First-principles data

With r2SCAN+D3(BJ), we obtain for ScSbSe3 in P21/m a ΔHf of -1.12 eV per atom.
Calculations on Zr2B2Bi in R-3m with rev-vdW-DF2 yield a ΔHf of -0.64 eV per atom.
Calculations on KBiSn2O6 in P4mm, no. 99 with TPSS (remark: doubtful: it includes the strain energy of another functional's geometry) yield a ΔHf of -1.56 eV per atom.
With r2SCAN, we obtain for MgPd2Au8 in Immm, no. 71 a ΔHf of -0.16 eV per atom.
Measurements on PbF2 (Fm-3m) find a formation enthalpy of -676.13 kJ/mol (beta). Calculations on PbF2 in Fm-3m with OFR2 yield a ΔHf of -2.33 eV per atom.
With r2SCAN+rVV10, we obtain for Ba2PdPt3Bi4 in P-4m2, no. 115 a ΔHf of -0.69 eV per atom.
With r2SCAN, we obtain for Ni5Zn2Ga in I4/mmm a ΔHf of -0.24 eV per atom.
Calculations on a sheet of ScGeBiTe4 in R3m (1 layer) with r2SCAN+rVV10 (remark: doubtful: it includes the strain energy of another functional's geometry) yield a ΔHf of -0.54 eV per atom.